## NbSi4C5 (space group I-4m2, #119)
GGA-PBE results
unit-cell volume (20 atoms): 225.3 Å³

## InGa3N4 (space group R3m)
GFN1-xTB (tight binding) results
unit cell volume (hexagonal axes, 24 atoms): 332.9 Å³

## AgZnGaS3 (space group Cm)
HSE results
volume of the conventional unit cell (Z = 2): 254.2 Å³

## RbK2LaCl6 (space group R3)
r2SCAN+rVV10 results
conventional cell volume (hexagonal axes, 30 atoms): 1047 Å³

## La2CdO2Se2 (space group P42/nmc, #137)
r²SCAN results
conventional cell volume: 311.9 Å³
number of formula units Z: 2

## Cu (copper)
AM05 results
cell volume V: 45.27 Å³
number of atoms in the cell: 4

## CuSbI4 (space group P2/m, #10)
vdW-DF2 results
unit cell volume: 229.5 Å³
number of atoms in the cell: 6

## Y3In3Se2S4 (space group P1, #1)
vdW-DF3-opt2 results
unit cell volume: 316.5 Å³
number of atoms in the cell: 12

## LaZnSi (space group I41md, #109)
HISS results
unit-cell volume: 269.9 Å³
number of formula units Z: 4

## In2TeO6 (indium tellurate) (space group P321, #150)
r2SCANh results
unit-cell volume: 330.5 Å³
number of formula units Z: 3
volume per atom: 12.24 Å³

## C14 HfAl2 (space group P63/mmc)
revTPSS results
unit-cell volume: 203.2 Å³
number of formula units Z: 4

## Gd4GaSbS9 (space group Aea2, #41)
r2SCAN+rVV10 results
volume of the conventional unit cell (120 atoms): 2657 Å³

## rock salt lead selenide
CHGNet 0.3.0 (machine-learned potential) results
conventional cell volume (Z = 4): 240.3 Å³

## Pt3AgZn6 (space group P21/m, #11)
r²SCAN results
unit cell volume: 288.6 Å³
number of atoms in the cell: 20

## SnSiO4 (space group P-421m, #113)
GGA-PBE results
conventional cell volume: 122.4 Å³
number of formula units Z: 2

## MoCo3Si4 (space group R3, #146)
r²SCAN results
unit cell volume (hexagonal axes, 24 atoms): 282.2 Å³

## NaLi2YP2 (space group P-3m1, #164)
r²SCAN results
unit cell volume: 105.2 Å³
number of atoms in the cell: 6
volume per atom: 17.54 Å³

## Ga8SnGeO16 (space group P-1, #2)
GGA-PBEsol results
unit cell volume: 293.0 Å³
number of formula units Z: 1

## Li8Pr7Ge10 (space group Cmmm, #65)
r2SCAN+rVV10 results
conventional cell volume: 1033 Å³
number of atoms in the cell: 50
volume per atom: 20.66 Å³

## LuMnFeO4 (space group R3m, #160)
r2SCAN+U results
volume of the conventional unit cell (hexagonal axes, Z = 3): 263.8 Å³

## K2TiF5 (space group Pnma, #62)
r2SCAN+U results
unit cell volume (Z = 4): 485.4 Å³
volume per atom: 15.17 Å³

## Zr5In4C4 (space group P-3m1)
r²SCAN results
cell volume (13 atoms): 233.2 Å³
volume per atom: 17.94 Å³

## TiCuAl (space group P63/mmc, #194)
MACE-MPA-0 (machine-learned potential) results
unit cell volume: 88.19 Å³
number of atoms in the cell: 6

## CsBaClBr2 (space group P4/mmm, #123)
GGA-PBE results
unit cell volume (5 atoms): 242.7 Å³